Y₂ScInN₄ (R3̄m) by MACE-MPA-0 (machine-learned potential) -> unit-cell volume (hexagonal axes) 323.8 Å³, number of atoms in the cell 24
LaRh₂Pt₃ (Cmmm) by SevenNet-0 (machine-learned potential) -> unit cell volume 222.3 Å³, number of formula units Z 2
GaAl₄N₃As₂ (R3m) by DFT (LDA) -> cell volume V (hexagonal axes, Z = 3) 421.3 Å³
Zr₄MoC₅ (R3̄m) by DFT-r2SCAN -> unit cell volume (hexagonal axes, 30 atoms) 372.9 Å³, volume per atom 12.43 Å³